crystal  symmetry  case  theory  result
brannerite-type cadmium metavanadate  C2/m, #12  conduction-band electrons  HSE06 with spin–orbit coupling  thermopower S with 1e+18 carriers/cm³ at 300 K -722 uV/K; thermopower S with 1e+19 carriers/cm³ at 300 K -524 uV/K; thermopower S with 1e+20 carriers/cm³ at 300 K -328 uV/K; thermopower S with 1e+21 carriers/cm³ at 300 K -149 uV/K
WRh5  Cmmm  -  DFT (r2SCAN)  electric field gradient Vzz at W 5.34 ×10²¹ V/m²; ηQ(W) 0.66